DFT results

Task: estimate the SevenNet-0 (machine-learned potential) result for tetragonal CuNiRu (No. 99).
Answer: conventional cell volume (Z = 2) 74.26 Å³

Task: estimate the MACE-MPA-0 (machine-learned potential) result for tetragonal GaAg2CaS4 (No. 121).
Answer: cell volume 340.6 Å³ and number of atoms in the cell 16

Q: What does HSE06 hybrid DFT give for MgO2 (Pa-3)?
A: The volume of the conventional unit cell (12 atoms) is 112.9 Å³.

Task: estimate the HSE06 hybrid DFT result for SrLaAu4 (Cmmm).
Answer: cell volume 306.6 Å³, number of formula units Z 2 and volume per atom 25.55 Å³

Task: estimate the r2SCAN meta-GGA result for monoclinic NbTaS5 (No. 10).
Answer: conventional cell volume (14 atoms) 353.3 Å³

Q: What does r2SCAN meta-GGA give for monoclinic GaAg3P2O8 (No. 12)?
A: The unit cell volume (28 atoms) is 330.6 Å³.

Q: What does r²SCAN+rVV10 give for tetragonal PuNBr (No. 129)?
A: The cell volume V (Z = 2) is 120.3 Å³.

Task: estimate the rev-vdW-DF2 result for Sb2STe2 (Cm).
Answer: cell volume V (Z = 4) 604.2 Å³

Q: What does DFT (PBEsol) give for orthorhombic MoCrW2O12 (No. 44)?
A: The cell volume is 436.4 Å³ and the number of formula units Z is 2.

Task: estimate the revPBE result for B1 InN.
Answer: volume of the unit cell (Z = 4) 105.9 Å³ and volume per atom 13.24 Å³

Task: estimate the DFT (PBE) result for orthorhombic Pd2YbLa2 (No. 65).
Answer: volume of the conventional unit cell 286.1 Å³ and number of atoms in the cell 10

Q: What does r²SCAN+rVV10 give for orthorhombic Al6PtRh5 (No. 65)?
A: The unit cell volume (24 atoms) is 319.9 Å³.

Task: estimate the r2SCAN meta-GGA result for hexagonal AlCu5 (No. 189).
Answer: cell volume 71.04 Å³ and number of atoms in the cell 6

Q: What does DFT (PBE) give for rhombohedral InBAsBi (No. 160)?
A: The volume of the unit cell (hexagonal axes, 12 atoms) is 305.4 Å³ and the volume per atom is 25.45 Å³.

Q: What does SevenNet-0+D3(BJ) (machine-learned potential) give for monoclinic Au3TlO6 (No. 12)?
A: The unit-cell volume (Z = 2) is 285.9 Å³.

Task: estimate the r2SCAN meta-GGA result for hexagonal Sc2LiCF3 (No. 194).
Answer: cell volume V 164.1 Å³ and number of formula units Z 2

Task: estimate the r2SCAN meta-GGA result for monoclinic Ti2CrTe4 (No. 12).
Answer: cell volume V (14 atoms) 354.6 Å³ and volume per atom 25.33 Å³

Q: What does PET-MAD-S 1.6+D3(BJ) (machine-learned potential) give for monoclinic HfW2S5Te (No. 8)?
A: The conventional cell volume is 374.4 Å³ and the number of atoms in the cell is 18.

Task: estimate the r2SCAN meta-GGA result for MgAl2SiP4 (Pmn21).
Answer: volume of the unit cell 332.2 Å³ and number of formula units Z 2

Task: estimate the rev-vdW-DF2 result for monoclinic FeOCl (No. 13).
Answer: conventional cell volume (6 atoms) 95.55 Å³ and volume per atom 15.93 Å³

Task: estimate the DFT (PBEsol) result for CdHgTe2 (P3m1).
Answer: unit-cell volume (4 atoms) 137.9 Å³

Q: What does PBE0 give for CaCdAl8O14 (C2)?
A: The conventional cell volume (Z = 2) is 590.0 Å³.

Task: estimate the r2SCAN meta-GGA result for LiCa2Mg3 (P63/mmc).
Answer: cell volume V 337.4 Å³ and number of formula units Z 2

Q: What does HSE06+D3 give for Ag3InGa2S6 (I-4)?
A: The conventional cell volume is 1046 Å³ and the number of atoms in the cell is 48.

Task: estimate the MACE-MPA-0 (machine-learned potential) result for LiAgClBr (P4/mmm).
Answer: cell volume (Z = 1) 88.82 Å³

Q: What does DFT (PBEsol) give for triclinic Na2Dy3O10B3 (No. 1)?
A: The unit-cell volume (18 atoms) is 218.0 Å³ and the volume per atom is 12.11 Å³.

Task: estimate the r2SCAN meta-GGA result for monoclinic AlScLa2O6 (No. 12).
Answer: unit cell volume (Z = 2) 241.6 Å³

Task: estimate the r²SCAN+rVV10 result for rhombohedral YTlTe2 (No. 166).
Answer: conventional cell volume (hexagonal axes) 409.3 Å³ and number of formula units Z 3

Q: What does r2SCAN meta-GGA give for tetragonal MgLiNaTe2 (No. 119)?
A: The volume of the unit cell (10 atoms) is 291.2 Å³.

Q: What does SCAN give for cubic Sb (No. 221)?
A: The unit cell volume is 29.32 Å³, the number of atoms in the cell is 1 and the volume per atom is 29.32 Å³.

Q: What does DFT (PBE) give for trigonal ordered InAs0.5Sb0.5 (No. 156)?
A: The volume of the unit cell (4 atoms) is 132.1 Å³ and the volume per atom is 33.03 Å³.

Task: estimate the r2SCAN meta-GGA result for TaPt8 (I4/mmm).
Answer: unit cell volume 277.4 Å³ and number of formula units Z 2